| compound | symmetry | system | theory | remark | result |
|---|---|---|---|---|---|
| tetragonal Cu2MnO4 | I41/amd | - | r2SCAN+U | - | Cu–O nearest-neighbor distance 1.84 Å; Mn–O nearest-neighbor distance 1.98 Å |
| monoclinic Rb4AcNp3O12 | C2/m | - | r2SCAN+U | - | mean Bader charge on rubidium atoms 0.85 e; mean Bader charge on actinium atoms 2.32 e; mean Bader charge on neptunium atoms 2.78 e; mean Bader charge on oxygen atoms -1.17 e |
| Sr4CoRe2O12 | R-3m | - | hybrid DFT (HSE06) | - | calculated band-gap energy 2.1 eV |
| Ba2PdGa7 | P4mm | (113) surface | DFT (r2SCAN) | - | surface energy per unit area 0.8 J m⁻² |
| monoclinic Sn3TaTeSe7 | Pm | - | r2SCAN+D3(BJ) | - | volume 27 Å^3/atom |
| triclinic Mg2Ag2Au5 | P-1 | - | DFT (r2SCAN) | - | zz component of the Mg electric-field-gradient tensor in its principal axis system 0.33 ×10²¹ V/m²; asymmetry parameter of the electric field gradient at Mg 0.38; abs(CQ) for Mg 1.59 MHz; highest nuclear quadrupole resonance frequency of magnesium 0.465 MHz; zz component of the Ag electric-field-gradient tensor in its principal axis system -2.82 ×10²¹ V/m²; asymmetry parameter of the electric field gradient at Ag 0.40 |
| orthorhombic ReCrB2 | Amm2 | - | hybrid DFT (HSE06) | without LO-TO splitting | top zone-centre optical mode 784 1/cm |
| orthorhombic Ba2SnOS3 | Immm | - | r2SCAN+D3(BJ) | - | lowest Γ-point phonon frequency excluding acoustic modes (imaginary reported as negative) -38.72 1/cm |
| orthorhombic Zr2Rh5Ir | Pbam | - | DFT (r2SCAN) | - | color coordinate L* 77; a* (CIELAB colour) 12; b* -3; chroma in the CIE L*a*b* colour space 13 |
| orthorhombic LaCuAs2 | Fmm2 | - | DFT (r2SCAN) | - | imaginary dielectric function ε2 (interband only) at 3 eV 18; imaginary dielectric function ε2 (interband only) at 5 eV 9.5 |
| monoclinic ordered SrTa0.5Nb0.5F7 | Pm | - | SevenNet-0+D3(BJ) (machine-learned potential) | - | bulk elastic modulus 53 GPa |
| monoclinic Ti8GeBi2 | C2/m | - | DFT (r2SCAN) | - | per-atom electron population of the occupied Bi(6s) states 1.6; band center ε_6s − EF of occupied Bi states -12.22 eV; per-atom electron population of the occupied Bi(6p) states 3.7; band center ε_6p − EF of occupied Bi states -4.07 eV |
| Zr3NiAl3Ge2 | P-62m | - | DFT (r2SCAN) | - | zirconium 4d density of states at the Fermi energy per eV per zirconium atom 0.95; nickel 3d density of states at the Fermi energy per eV per nickel atom 0.57; aluminum 3p density of states at the Fermi energy per eV per aluminum atom 0.14; germanium 4s density of states at the Fermi energy per eV per germanium atom 0.008; germanium 4p density of states at the Fermi energy per eV per germanium atom 0.087 |
| tetragonal Zn2GeSe4 | I-42m | - | DFT (r2SCAN) | - | mean electronic dielectric constant ε∞ 6.699; static refractive index n(0) averaged over directions 2.588 |
| Tl2BiInS4 | R-3m | - | DFT (r2SCAN) | - | heat of formation -0.6 eV/atom |
| CoFeSe2 | P-4m2 | - | DFT (r2SCAN) | - | Curie–Weiss temperature -631 K |
| Cs2NiO2 | I4/mmm | - | r2SCAN+U | - | calculated minimum direct band gap 2.82 eV; bandgap calculated with spin–orbit coupling (SOC) 2.75 eV |
| ZrO2/Ge7Sn | - | - | dielectric-dependent PBE0 | a learned potential made the glass; this method failed its lab check | calculated forbidden gap width of the dielectric 5.448 eV |
| orthorhombic BeZnTe2 | Pmn21 | - | AM05 | - | mh* (harmonic average over directions) 0.288 m_0 |
| NiV3(PO4)6 | P1 | - | r2SCAN+U | - | energy separation between the spin-up and spin-down valence band maxima 0.37 eV; fully spin-polarised energy range at the bottom of the conduction band 0.85 eV |
| Ba2SrMoO6 | Fm-3m | - | r2SCAN shifted to the HSE06 gap | - | zero-frequency electronic refractive index 2.11; electronic dielectric constant 4.43; real refractive index (589 nm) 2.18; νd 19; optical absorption edge at 1 μm⁻¹ (direct transitions only) 3.85 eV; calculated onset energy in excess of the band gap Eg 0.39 eV |
| rhombohedral YZnAsO | R-3m | - | r2SCAN+D3(BJ)-ATM | doubtful | electron band mass 0.37 m_0 |
| triclinic C13H12N2O | P-1 | - | r2SCAN+rVV10 | - | ΔE(VB1–VB2) 0.01 eV |
| rhombohedral Na3NiCo3O8 | R-3m | - | hybrid DFT (HSE06) | - | calculated minimum direct band gap 2.64 eV; bandgap calculated with spin–orbit coupling (SOC) 2.62 eV |